Calculations on hole-type charge carriers in Y2GeO5 (No. 62) with HSE06 with spin–orbit coupling yield a (S²σ/τ)_max at T = 300 K of 28 ×10¹⁰ W/(m K² s), a (S²σ/τ)_max at T = 600 K of 35 ×10¹⁰ W/(m K² s) and a (S²σ/τ)_max at T = 900 K of 35 ×10¹⁰ W/(m K² s).
Calculations on Ba3Lu2UO9 (No. 164) with r²SCAN yield a shortest U–O bond length of 2.08 Å, a shortest Lu–O bond length of 2.13 Å and a shortest Ba–O bond length of 2.90 Å.
With r²SCAN+rVV10, we obtain for Rb2CuCl4 (No. 64) (at 300 K) a cubic force at classical thermal amplitudes (% of harmonic) of 24, a four-phonon percentage of the total scattering rate of heat-carrying phonons of 16 and a percentage contribution of tunneling to thermal conductivity of 19.
Calculations on MgNi2AuN (No. 123) with GGA-PBEsol (remark: without LO-TO splitting) yield a highest-frequency Γ mode without LO–TO splitting of 623 cm⁻¹.
With HISS, we obtain for a (001)-oriented surface of LaYS3 (No. 11) (15.6 Å film) a calculated band gap of 2.42 eV.
Calculations on NpO2(IO3) (No. 33) with r²SCAN yield a magnetization of 0.20 T.
Calculations on Nb3V3Sb2 (No. 155) with r²SCAN yield a shortest Nb–V bond length of 2.56 Å and a shortest V–Sb bond length of 2.81 Å.
With a learned potential, we obtain for amorphous Si56La30Al14 oxide a mass density ρ_m of 3.654 g/cm3, an atom density of 68.210 atoms/nm³ and an average cation coordination of 4.945.
Calculations on Ba3Bi2F12 (No. 1) with r²SCAN with spin–orbit coupling yield a bandgap (r2SCAN, SOC included) of 4.84 eV.
With r²SCAN, we obtain for a (010)-oriented surface of Cu2O3 (No. 43) (5.9 Å film) a surface electron affinity of 6.75 eV.
With GGA-PBEsol, we obtain for a (001)-oriented surface of ZrAu (No. 129) (12.6 Å film) a workfunction of 4.02 eV.
Calculations on La5InS8 (No. 82) (at 600 K) with r²SCAN yield a phonon thermal conductivity (κ_ph) of 0.71 W m-1 K-1, an isotopically pure lattice thermal conductivity of 0.71 W m-1 K-1, a lattice thermal conductivity at a grain size of 100 nm of 0.65 W m-1 K-1, a phonon thermal diffusivity of 0.43 mm²/s, a volumetric specific heat at constant volume of 1.67 MJ/(m³ K) and a heat-capacity-weighted anharmonic linewidth-to-frequency ratio in percent of 7.5.
Calculations on hole-type charge carriers in Ca2N2F (No. 15) with HSE06 with spin–orbit coupling yield a thermoelectric power (TEP) at 600 K with doping of 1e+18 per cubic centimetre of 1 uV/K, a thermoelectric power (TEP) at 600 K with doping of 1e+19 per cubic centimetre of 1 uV/K, a thermoelectric power (TEP) at 600 K with doping of 1e+20 per cubic centimetre of 1 uV/K and a thermoelectric power (TEP) at 600 K with doping of 1e+21 per cubic centimetre of 0 uV/K.
Calculations on Ce2YTiN5 (No. 36) with HSE yield a calculated smallest valence-to-conduction band separation at the same k-point of 2.30 eV and a calculated band gap with SOC of 2.21 eV.
Calculations on Y4FeBi (No. 15) with r²SCAN yield a maximum spin moment within an atomic sphere of 2.54 μ_B.
With HSE, we obtain for ordered RbSbS0.5TeSe0.5 (No. 1) a calculated band gap of 1.85 eV.